First-principles data

Task: estimate the MACE-MPA-0 (machine-learned potential) result for CdZnTe<sub>2</sub> [P3m1, trigonal].
Answer: relative energy E<sub>rel</sub> (reference: R3m structure) 0.13 meV/atom

Q: What does PET-OMat-S (machine-learned potential) give for AlTe [P6<sub>3</sub>/mmc, hexagonal] (remark: doubtful: it includes the strain energy of another functional's geometry)?
A: The relative energy E<sub>rel</sub> (reference: R3m structure) is 206.6 meV/atom.